With r²SCAN+U, we obtain for Sr4ScV3O12 [I4/mmm] a volume of the conventional unit cell (Z = 2) of 474.0 Å³. Calculations on CsRbK2Au2Sb2 [Pm] with r²SCAN yield a volume of the conventional unit cell of 299.4 Å³ and a number of atoms in the cell of 8. With r²SCAN, we obtain for Pr4CuS3 [I4/mmm] a volume of the conventional unit cell (16 atoms) of 400.3 Å³ and a volume per atom of 25.02 Å³. Calculations on AlInB6P4Sb4 [Cm] with PET-OMat-S (machine-learned potential) yield a volume of the conventional unit cell of 561.9 Å³ and a number of formula units Z of 2. Calculations on SrMgS2 [P4/mmm] with r²SCAN yield a volume of the conventional unit cell (4 atoms) of 93.07 Å³. Calculations on SrBiCuS3 [Cmcm] with PET-OMat-S (machine-learned potential) yield a volume of the conventional unit cell of 551.4 Å³ and a number of formula units Z of 4. With r²SCAN+rVV10, we obtain for LiSO3F [C2/m] a volume of the conventional unit cell (24 atoms) of 291.8 Å³ and a volume per atom of 12.16 Å³. With r²SCAN, we obtain for ZrCoZn2 [Cmcm] a volume of the conventional unit cell (16 atoms) of 241.9 Å³. Calculations on MnFeTi2O6 [P1] with r²SCAN yield a volume of the conventional unit cell of 105.8 Å³, a number of formula units Z of 1 and a volume per atom of 10.58 Å³. With PET-OMat-S (machine-learned potential), we obtain for Mn9SiGe2 [P-3m1] a volume of the conventional unit cell of 144.9 Å³ and a number of formula units Z of 1. With r²SCAN, we obtain for Li3Te2 [C2/m] a volume of the conventional unit cell of 506.8 Å³, a number of formula units Z of 4 and a volume per atom of 25.34 Å³. Calculations on MnNi3Ge2 [P2_1/m] with r²SCAN yield a volume of the conventional unit cell (Z = 2) of 150.7 Å³ and a volume per atom of 12.56 Å³. Calculations on Sr2MnSnO6 [I4/m] with GGA-PBEsol yield a volume of the conventional unit cell of 239.4 Å³, a number of formula units Z of 2 and a volume per atom of 11.97 Å³. With r²SCAN, we obtain for TiSn2O4 [P4_2/mbc] a volume of the conventional unit cell of 431.5 Å³ and a number of atoms in the cell of 28. Calculations on Ti2Co3Al [Cmmm] with MACE-MPA-0 (machine-learned potential) yield a volume of the conventional unit cell (Z = 2) of 152.1 Å³. With r²SCAN+rVV10, we obtain for Zr2Ti3PtSb3 [P6_3/mcm] a volume of the conventional unit cell of 345.8 Å³, a number of atoms in the cell of 18 and a volume per atom of 19.21 Å³. With DFT-LDA, we obtain for ZrCo2 [Fd-3m] a volume of the conventional unit cell of 306.2 Å³ and a number of atoms in the cell of 24. With PET-OMat-S (machine-learned potential), we obtain for HfMo2N3 [P-6m2] a volume of the conventional unit cell (Z = 2) of 128.5 Å³ and a volume per atom of 10.71 Å³. With HSE, we obtain for CsPN2 [Fd-3m] a volume of the conventional unit cell of 435.7 Å³ and a number of formula units Z of 8. Calculations on wurtzite CdS [P6_3mc] with r²SCAN yield a volume of the conventional unit cell (Z = 2) of 101.9 Å³ and a volume per atom of 25.47 Å³. With r²SCAN, we obtain for infinite-layer CaCuO2 a volume of the conventional unit cell of 46.56 Å³ and a number of atoms in the cell of 4. Calculations on Ag2CdGeSe4 [Pna2_1] with r²SCAN yield a volume of the conventional unit cell of 846.4 Å³ and a number of formula units Z of 4. With PET-OMAD-S (machine-learned potential), we obtain for Ta3AlC2 [P63/mmc] a volume of the conventional unit cell of 156.9 Å³, a number of formula units Z of 2 and a volume per atom of 13.08 Å³. With BEEF-vdW, we obtain for K2Mg(CO3)2 [R-3m] a volume of the conventional unit cell (hexagonal axes) of 424.7 Å³ and a number of atoms in the cell of 33.